DFT-r2SCAN predicts that Au4Mg2Y3 (Amm2, #38) has an interband contribution to ε2 at 3 eV of 7.0 and an interband contribution to ε2 at 5 eV of 6.2. DFT-HSE06 predicts that BaSeS (Cmcm, #63) has a calculated monolayer bandgap Eg of 2.34 eV. DFT-HSE06 gives Ni2B (I4/mcm, #140) (+2% (001) biaxial strain) a min. optical phonon freq. at Γ (imag. as negative) of 122.5 1/cm. r2SCAN+rVV10 predicts that USbSe (P4/nmm) has a R(450 nm) of 35 %, a R(550 nm) of 29 %, a R(633 nm) of 39 % and a R(650 nm) of 43 %.